1. Ta4Rh3 [P6/mmm], neutral Ta vacancy (15-fold site), 28-atom cell: r2SCAN+SOC average DOS within approximately ±0.4 eV of the Fermi level 0.690 states/eV per atom
2. GePd3Pt [No. 6]: r2SCAN average DOS within approximately ±0.4 eV of the Fermi level 0.496 states/eV per atom, maximum phonon frequency at Γ (simulation cell) 258.2 cm-1, Pd4Ge–Pt4Ge mixing energy (Cmmm endmembers as reference) -10.63 meV atom⁻¹
3. ordered CoAlSi0.5Ge0.5 [No. 74]: r2SCAN average DOS within approximately ±0.4 eV of the Fermi level 0.338 states/eV per atom, degree of spin polarisation around EF 25.23 %, maximum spin magnetic moment on a single atom 0.621 Bohr magnetons
4. Ge7Si2Sn3 [No. 8]: PBEsol average DOS within approximately ±0.4 eV of the Fermi level 0.140 states/eV per atom
5. Pt3Se4S4 [R3]: PBEsol average DOS within approximately ±0.4 eV of the Fermi level 0.606 states/eV per atom, maximum phonon frequency at Γ (simulation cell) 295.5 cm-1
6. Nb2Se8TaW [No. 44]: r2SCAN+rVV10 average DOS within approximately ±0.4 eV of the Fermi level 0.567 states/eV per atom
7. Ti3Te [Pm-3n], neutral B interstitial, 32-atom cell: vdW-DF3-opt2 average DOS within approximately ±0.4 eV of the Fermi level 1.238 states/eV per atom
8. B2Co3Mn [No. 42], neutral Mn_Co center (next to 4 B, 7 Co and 4 Mn), 36-atom cell: HSE06 average DOS within approximately ±0.4 eV of the Fermi level 0.197 states/eV per atom, degree of spin polarisation around EF -11.40 %, total magnetization of the cell 45.89 Bohr magnetons, maximum spin magnetic moment on a single atom 3.286 Bohr magnetons
9. Co4Ge4TaTi3 [No. 25]: r2SCAN average DOS within approximately ±0.4 eV of the Fermi level 0.830 states/eV per atom
10. BCCoGd [No. 9]: r2SCAN (remark: doubtful) average DOS within approximately ±0.4 eV of the Fermi level 0.415 states/eV per atom, degree of spin polarisation around EF 39.45 %, maximum spin magnetic moment on a single atom 7.050 Bohr magnetons, GdCoC2–GdCoB2 mixing energy (Cc endmembers as reference) -25.93 meV atom⁻¹
11. Sc4PdZnAl2 [R-3m], neutral Zn-on-Sc antisite (next to 4 Al, 3 Pd and 1 Zn), 32-atom cell: r2SCAN average DOS within approximately ±0.4 eV of the Fermi level 0.565 states/eV per atom
12. InLiPd4 [No. 216]: vdW-DF average DOS within approximately ±0.4 eV of the Fermi level 0.595 states/eV per atom
13. In2Pd9Sn [No. 164]: LDA average DOS within approximately ±0.4 eV of the Fermi level 0.714 states/eV per atom
14. HfMg3Zr12 [No. 123]: r2SCAN+D3(BJ)-ATM average DOS within approximately ±0.4 eV of the Fermi level 1.036 states/eV per atom
15. As2Ba3Cr2O5Sc2 [No. 139], -1% biaxial strain in the (100) plane: r2SCAN average DOS within approximately ±0.4 eV of the Fermi level 0.265 states/eV per atom, maximum spin magnetic moment on a single atom 3.434 Bohr magnetons, energy relative to the unstrained structure 1.418 meV atom⁻¹, average of the two in-plane principal stresses (tension taken as positive) -1.150 GPa
16. AlCo2Si [No. 225], spins alternating (001) planes: r2SCAN average DOS within approximately ±0.4 eV of the Fermi level 0.361 states/eV per atom, maximum spin magnetic moment on a single atom 0.799 Bohr magnetons, energy difference ΔE relative to the calculation started from ferromagnetic (FM) order 57.18 meV per Co atom
17. Mo2Nb3Ta2 [No. 166]: WC average DOS within approximately ±0.4 eV of the Fermi level 0.976 states/eV per atom
18. Fe3MnNb4 [No. 229]: PBEsol average DOS within approximately ±0.4 eV of the Fermi level 0.897 states/eV per atom, degree of spin polarisation around EF 45.47 %, maximum spin magnetic moment on a single atom 1.145 Bohr magnetons, NbMn–NbFe mixing energy (Pm-3m endmembers as reference) 6.702 meV atom⁻¹
19. kotulskite (PdTe) [No. 194]: r2SCAN+D3(BJ)-ATM average DOS within approximately ±0.4 eV of the Fermi level 0.497 states/eV per atom
20. Ca5In [No. 123], Pb_In center, 1 in 4: r2SCAN average DOS within approximately ±0.4 eV of the Fermi level 0.856 states/eV per atom
21. Cr3Si [Pm-3n], Y substituting for Cr, 1 in 24: HISS average DOS within approximately ±0.4 eV of the Fermi level 0.416 states/eV per atom
22. Au4ScV [No. 123]: r2SCAN+rVV10 average DOS within approximately ±0.4 eV of the Fermi level 0.457 states/eV per atom, degree of spin polarisation around EF 30.49 %, maximum spin magnetic moment on a single atom 2.109 Bohr magnetons
23. Co3Ru3W2 [No. 187], vanadium substituting for W (site 2 of 2), 1 in 6: HSE12s average DOS within approximately ±0.4 eV of the Fermi level 0.474 states/eV per atom
24. CoPdPt2Se6 [No. 148]: r2SCAN+rVV10 average DOS within approximately ±0.4 eV of the Fermi level 0.367 states/eV per atom, CoPd3Se6–CoPt3Se6 mixing energy (R-3 endmembers as reference) -56.18 meV atom⁻¹